formula & space group & theory & result \\
\hline
Mg3ZnO4 & Imm2 & DFT (PBEsol) & unit-cell volume 177.9 Å³; number of atoms in the cell 16; volume per atom 11.12 Å³ \\
BaSrBi4O12 & P2/m & MACE-MPA-0+D3(BJ) (machine-learned potential) & unit-cell volume 309.1 Å³; number of formula units Z 1 \\
fcc Ca & Fm-3m & revPBE+D3(BJ) & unit-cell volume (4 atoms) 160.4 Å³; volume per atom 40.10 Å³ \\
defect chalcopyrite CdIn$_2$Te$_4$ & - & PBE+D3(BJ) & unit-cell volume (14 atoms) 492.8 Å³; volume per atom 35.20 Å³ \\
Rb$_5$H$_4$Cl & Immm, no. 71 & SOGGA & unit-cell volume 568.0 Å³; number of formula units Z 2 \\
Na4Fe2Mo3O14 & R3m & r2SCAN+U & unit-cell volume (hexagonal axes, 138 atoms) 1878 Å³; volume per atom 13.61 Å³ \\
Hf$_3$NiRhPdAl$_3$ & P-6, no. 174 & r2SCAN meta-GGA & unit-cell volume (9 atoms) 148.7 Å³; volume per atom 16.52 Å³ \\
NaBaP3O9 & P212121 & DFT (PBEsol) & unit-cell volume (Z = 4) 791.3 Å³ \\
CdPSeO$_2$ & C2/m, no. 12 & HSE06+D3 & unit-cell volume 377.1 Å³; number of formula units Z 4 \\
ThRh & Cmcm, no. 63 & r2SCAN meta-GGA & unit-cell volume 185.6 Å³; number of atoms in the cell 8 \\
HgCd$_2$Te$_3$ & P3m1, no. 156 & PBE+D3 & unit-cell volume 207.8 Å³; number of atoms in the cell 6 \\
SrHN & Cmcm, no. 63 & DFT (PBEsol) & unit-cell volume 175.6 Å³; number of atoms in the cell 12 \\
SnC & P6$_3$mc, no. 186 & DFT (PBE) & unit-cell volume 197.3 Å³; number of formula units Z 6 \\
HfZr$_3$N$_4$ & P4/mmm, no. 123 & DFT (PBE) & unit-cell volume 96.16 Å³; number of formula units Z 1 \\
Cd2Zn3Se3Te2 & R3m & PET-OMat-S (machine-learned potential) & unit-cell volume (hexagonal axes, 30 atoms) 853.9 Å³; volume per atom 28.46 Å³ \\
Mg$_2$InNbN$_4$ & Pmn2$_1$, no. 31 & r2SCAN meta-GGA & unit-cell volume 219.2 Å³; number of formula units Z 2; volume per atom 13.70 Å³ \\
FeCo$_2$B & Pnma, no. 62 & DFT (PBEsol) & unit-cell volume 146.7 Å³; number of atoms in the cell 16; volume per atom 9.167 Å³ \\
Ta$_2$Pt$_3$S$_8$ & Pbam, no. 55 & r2SCAN meta-GGA & unit-cell volume 537.7 Å³; number of atoms in the cell 26; volume per atom 20.68 Å³ \\
VGeS4 & I41md & DFT (PBEsol) & unit-cell volume 444.9 Å³; number of atoms in the cell 24 \\
Rh$_3$Pt & Pm-3m, no. 221 & r2SCAN meta-GGA & unit-cell volume 56.38 Å³; number of atoms in the cell 4 \\
Zr$_2$IrAl$_3$ & R-3m, no. 166 & r2SCAN meta-GGA & unit-cell volume (hexagonal axes) 306.2 Å³; number of atoms in the cell 18; volume per atom 17.01 Å³ \\
ZrTeS$_2$ & Pm, no. 6 & rev-vdW-DF2 & unit-cell volume (Z = 2) 187.6 Å³ \\
Pb$_5$Sn$_3$Se$_8$ & R-3m, no. 166 & DFT (PBEsol) & unit-cell volume (hexagonal axes) 1326 Å³; number of formula units Z 3 \\
BaMn$_2$As$_2$ & I4/mmm, no. 139 & DFT (PBEsol) & unit-cell volume (10 atoms) 209.4 Å³ \\
Au$_3$InGe$_4$ & P-3m1, no. 164 & DFT (PBEsol) & unit-cell volume 329.5 Å³; number of atoms in the cell 16 \\
LiLa$_2$Rh$_3$ & R-3m, no. 166 & r2SCAN meta-GGA & unit-cell volume (hexagonal axes) 333.0 Å³; number of formula units Z 3 \\
DyYbHf & P312, no. 149 & r2SCAN meta-GGA & unit-cell volume 1073 Å³; number of atoms in the cell 36 \\
Sn$_3$Ge$_2$Si & P3m1, no. 156 & PET-OMat-S (machine-learned potential) & unit-cell volume (Z = 1) 175.9 Å³ \\
MgTe & Pm-3n & r2SCAN+rVV10 & unit-cell volume (Z = 6) 497.0 Å³; volume per atom 41.42 Å³ \\
Mo2Be10C7 & P-3m1 & r2SCAN meta-GGA & unit-cell volume 141.0 Å³; number of atoms in the cell 19; volume per atom 7.420 Å³ \\
Hg$_2$SnSe$_4$ & I-4, no. 82 & RPBE & unit-cell volume 458.8 Å³; number of formula units Z 2; volume per atom 32.77 Å³ \\
Nb$_4$NiAs & P4/mcc, no. 124 & r2SCAN meta-GGA & unit-cell volume 195.7 Å³; number of formula units Z 2; volume per atom 16.31 Å³ \\